Q: What does r2SCAN with HSE06 band edges give for Li on the Zn site (Li_Zn) in monoclinic Cu6Zn3Sn3Se4S8 (Cm) (under growth conditions most conducive to the defect, on the 2a site at (0.84, 0, 0.17))?
A: The charge-state 0 formation energy (E_F at the VB maximum) is 0.54 eV and the charge-state -1 formation energy (E_F at the VB maximum) is 0.59 eV.

Q: What does DFT-PBEsol give for orthorhombic La2PtGa (Amm2) (remark: doubtful)?
A: The λ is 1.603 and the 300 K electron mean free path is 0.913 nm.

Task: estimate the DFT-r2SCAN result for orthorhombic LaY2Sn7 (Cmmm).
Answer: modulus of elasticity in shear 34.9 GPa, Young's modulus E 87.9 GPa, lateral contraction ratio ν 0.26, calculated density 7.08 g/cm³, inverse volume compressibility 60.5 GPa and universal anisotropy index (5G_V/G_R + K_V/K_R − 6) 0.51

Q: What does r2SCAN+rVV10 give for orthorhombic Sr3Pt (Cmcm)?
A: The distance between the nearest strontium and platinum atoms is 3.05 Å.

Task: estimate the DFT-PBEsol result for rhombohedral SrCa3Pb6Ga2 (R3m).
Answer: enthalpy of formation -0.32 eV/atom

Q: What does HSE06 with spin–orbit coupling give for Si0.8125Ge0.1875/Si0.9375Sn0.0625 on Si0.75Ge0.25(001)?
A: The conduction band offset (Si0.9375Sn0.0625 relative to Si0.8125Ge0.1875) is -0.007 eV, the valence band offset (Si0.8125Ge0.1875 relative to Si0.9375Sn0.0625) is -0.033 eV, the calculated E_g(Si0.8125Ge0.1875) is 1.007 eV and the calculated E_g(Si0.9375Sn0.0625) is 0.967 eV.

Task: estimate the DFT-r2SCAN result for tetragonal IrCu (P4/nmm).
Answer: elastic Debye temperature θ_D 368.8 K

Task: estimate the MACE-MPA-0 (machine-learned potential) result for trigonal LuScGa2O6 (P-3).
Answer: incompressibility 166 GPa

Q: What does r2SCAN+U give for monoclinic K2LaCeO4 (P2/m)?
A: The cell volume per atom is 18.3 Å³/atom.

Task: estimate the DFT-r2SCAN result for tetragonal ScFeRh2 (P4/mmm).
Answer: mean Bader charge on scandium atoms 1.58 e, mean Bader charge on iron atoms 0.55 e and mean Bader charge on rhodium atoms -1.06 e

Q: What does r2SCAN+rVV10 give for rhombohedral NaRuCl6 (R-3m)?
A: The V_zz at the Na nucleus is -0.53 ×10²¹ V/m², the sodium electric field gradient (EFG) asymmetry parameter is 0.00, the size of the Na NMR quadrupolar coupling C_Q is 1.34 MHz, the highest Na NQR frequency is 0.672 MHz, the V_zz at the Ru nucleus is 0.89 ×10²¹ V/m² and the ruthenium electric field gradient (EFG) asymmetry parameter is 0.00.

Task: estimate the DFT-r2SCAN result for monoclinic Zr4PdPtSi4 (C2/m).
Answer: calculated density 7.628 g/cm³, average nearest-neighbor distance ⟨d_NN⟩ 2.552 Å, length of lattice vector a 9.091 Å, lattice parameter b 5.399 Å, cell length c 7.604 Å and lattice parameter β (conventional cell) 114.7 °

Q: What does PBEsol with spin-orbit coupling give for orthorhombic PbPtO2 (Imma)?
A: The E_inv (PBEsol, negative for inverted bands) is -0.27 eV.

Q: What does r2SCAN+U and HSE06 give for tetragonal K2MnV2O7 (P-421m)?
A: The ion-clamped dielectric constant is 2.89, the lattice contribution to the static dielectric constant is 3.80, the refractive index n is 1.70, the optical birefringence is 0.158, the normal-incidence reflectance below the band gap is 0.067 and the electronic dipole polarizability is 18.9 Å³ per formula unit.

Task: estimate the MACE-MPA-0 (machine-learned potential) result for tetragonal NbVPd2 (P4/mmm).
Answer: lowest q = 0 optical phonon frequency ν_opt (minus sign if imaginary) 118.7 1/cm

Task: estimate the DFT-PBEsol result for tetragonal CaYPd4Si2P2 (P4mm) (uniaxial strain ∥ [110]: +2%).
Answer: cell volume per atom 16.5 Å³/atom

Q: What does DFT-HSE06 give for the perovskite YScO3(001) surface (thickness t = 10.8 Å)?
A: The average nearest-neighbor distance ⟨d_NN⟩ is 2.091 Å, the slab thickness between the outermost nuclei is 9.688 Å and the minimum distance between any two atoms is 1.996 Å.

Task: estimate the DFT-r2SCAN result for MoMn3N (Pm-3m).
Answer: Fermi-level density of states 0.49 per eV per atom

Task: estimate the HSE06+D3 result for monoclinic Hf2ZrSSe5 (Cm) ((001) in-plane biaxial strain of +2%).
Answer: lowest q = 0 optical phonon frequency ν_opt (minus sign if imaginary) 55.67 1/cm

Q: What does DFT-r2SCAN give for monoclinic BaW2TeO9 (P21) (at 600 kelvin)?
A: The phonon frequency at which cumulative κ_lat reaches 50% of the total is 40 1/cm and the phonon frequency at which cumulative κ_lat reaches 90% of the total is 376 1/cm.

Task: estimate the r2SCAN+rVV10 result for CsCl-type TlI (Pm-3m).
Answer: phonon free energy F_ph(50 K) 3 meV/atom, phonon free energy F_ph(100 K) -13 meV/atom, phonon free energy F_ph(200 K) -62 meV/atom, phonon free energy F_ph(298 K) -123 meV/atom, phonon free energy F_ph(600 K) -356 meV/atom and phonon free energy F_ph(1000 K) -726 meV/atom

Q: What does HSE06 with spin–orbit coupling give for holes in orthorhombic Be2PN3 (Cmc21)?
A: The 300 K Seebeck coefficient when doped to 1e+18 carriers per cubic centimeter is 547 uV/K, the 300 K Seebeck coefficient when doped to 1e+19 carriers per cubic centimeter is 350 uV/K, the 300 K Seebeck coefficient when doped to 1e+20 carriers per cubic centimeter is 168 uV/K and the 300 K Seebeck coefficient when doped to 1e+21 carriers per cubic centimeter is 68 uV/K.

Task: estimate the DFT-HSE06 result for zircon-type YVO4 (shear strain of +3% between the [001] and [100] directions).
Answer: lowest q = 0 optical phonon frequency ν_opt (minus sign if imaginary) 104.8 1/cm

Q: What does DFT-r2SCAN give for ZrTa3C4 (Pm-3m)?
A: The superconducting gap parameter Δ is 1.4 meV, the relative variation of the superconducting energy gap Δ is 39 %, the London magnetic penetration depth is 37 nm, the SC coherence length (ξ) is 74 nm, the renormalized Sommerfeld coefficient γ_0(1 + λ_ep) is 9.9 mJ/(K² mol of formula units) and the D(E_F) including both spins is 0.29 per eV per atom.